Computed values

With r2SCAN+U, we obtain for triclinic vanadium fluorophosphate (V(PO₄)F) (space group P1̄, triclinic) an elastic constant (C44) of 61.7 GPa, an elastic constant (C55) of 68.6 GPa, an elastic constant (C66) of 19.2 GPa, an elastic constant (C14) of -9.3 GPa, an elastic constant (C15) of -29.3 GPa and an elastic constant (C16) of 25.4 GPa.